DFT results

* GaAl4P5 (Imm2), P on the Ga site (P_Ga): r²SCAN with HSE06 band edges transition level above valence band (+2/+1) 1.24 eV, transition level below conduction band (+2/+1) 1.03 eV, transition level above valence band (+1/0) 1.50 eV, transition level below conduction band (+1/0) 0.78 eV, transition level above valence band (0/-1) 2.24 eV, transition level below conduction band (0/-1) 0.03 eV
* MgTi2O2(PO4)2 (P21/c), Ti on the Mg site (Ti_Mg): r²SCAN with HSE06 band edges (remark: further charges may be stable) transition level above valence band (+2/+1) 3.07 eV, transition level below conduction band (+2/+1) 1.99 eV, transition level above valence band (+1/0) 4.24 eV
* BaIn2Se4 (Fddd), In self-interstitial (In_i): HSE transition level above valence band (+3/+1) 0.41 eV, transition level below conduction band (+3/+1) 2.26 eV
* KScO2 (R-3m), Fe on the Sc site (Fe_Sc): r²SCAN with HSE06 band edges transition level above valence band (+2/+1) 1.25 eV, transition level below conduction band (+2/+1) 4.12 eV, transition level above valence band (+1/0) 1.43 eV, transition level below conduction band (+1/0) 3.93 eV, transition level above valence band (0/-1) 3.52 eV, transition level below conduction band (0/-1) 1.84 eV
* MgGeN2 (magnesium germanium nitride) (Cm), C on the N site (C_N), Wyckoff position 2a (0.2, 0, 0.09): r²SCAN with HSE06 band edges transition level above valence band (0/-1) 1.23 eV, transition level below conduction band (0/-1) 1.53 eV
* Li3TlTiS4 (P-43m), Co on the Li site (Co_Li): r²SCAN+rVV10 with HSE06 band edges (remark: further charges may be stable) transition level above valence band (+1/0) 1.88 eV, transition level below conduction band (+1/0) 1.72 eV, transition level above valence band (0/-1) 3.41 eV, transition level below conduction band (0/-1) 0.19 eV
* AlN (aluminum nitride) (P42/mnm), vacant N site (Va_N): DD-RSH-CAM transition level above valence band (0/-1) 5.42 eV, transition level below conduction band (0/-1) 0.71 eV, transition level above valence band (-1/-2) 5.96 eV, transition level below conduction band (-1/-2) 0.17 eV
* Al2MoO6 (P42/mnm), interstitial H atom (H_i): r²SCAN with HSE06 band edges (remark: further charges may be stable) transition level above valence band (+1/0) 1.75 eV, transition level below conduction band (+1/0) 0.46 eV
* Y2TeSe2 (Immm), vacant Se site (Va_Se): HSE (remark: further charges may be stable) transition level above valence band (+2/+1) 1.41 eV, transition level below conduction band (+2/+1) 0.73 eV, transition level above valence band (+1/0) 1.88 eV, transition level below conduction band (+1/0) 0.25 eV
* K2NiF4-type calcium orthogermanate, N on the O site (N_O), 4c site (0, 0.5, 0): r²SCAN with HSE06 band edges (remark: further charges may be stable) transition level above valence band (+3/+2) 0.53 eV, transition level below conduction band (+3/+2) 4.55 eV, transition level above valence band (+2/0) 1.35 eV, transition level below conduction band (+2/0) 3.73 eV, transition level above valence band (0/-1) 2.02 eV, transition level below conduction band (0/-1) 3.06 eV
* Ag2BeSiS4 (I-4), S on the Si site (S_Si): HSE transition level above valence band (+2/+1) 0.27 eV, transition level below conduction band (+2/+1) 3.11 eV, transition level above valence band (+1/0) 1.04 eV, transition level below conduction band (+1/0) 2.35 eV, transition level above valence band (0/-1) 1.37 eV, transition level below conduction band (0/-1) 2.01 eV
* Ag2HgSiS4 (I-42m), vacant Ag site (Va_Ag): DD-RSH-CAM (remark: further charges may be stable) transition level above valence band (+1/-1) 0.34 eV, transition level below conduction band (+1/-1) 1.58 eV
* PbZrO3 (PZO) (Pbam), Fe on the Zr site (Fe_Zr): HSE transition level above valence band (-1/-2) 2.48 eV, transition level below conduction band (-1/-2) 1.41 eV
* C11H16Cl3N5Pd (P-1), Se on the Cl site (Se_Cl), crystallographic site 2i, (x, y, z) = (0.05, 0.89, 0.79): HSE transition level above valence band (+1/0) 0.07 eV, transition level below conduction band (+1/0) 3.80 eV, transition level above valence band (0/-1) 2.23 eV, transition level below conduction band (0/-1) 1.63 eV
* Zn5Te4S (Imm2), S self-interstitial (S_i): HSE (remark: further charges may be stable) transition level above valence band (0/-2) 1.82 eV, transition level below conduction band (0/-2) 0.15 eV
* LiN3 (lithium azide) (C2/m), S on the N site (S_N), crystallographic site 4i, (x, y, z) = (0.38, 0, 0.26): r²SCAN with HSE06 band edges (remark: further charges may be stable) transition level above valence band (+1/0) 2.09 eV, transition level below conduction band (+1/0) 2.93 eV, transition level above valence band (0/-1) 2.70 eV, transition level below conduction band (0/-1) 2.32 eV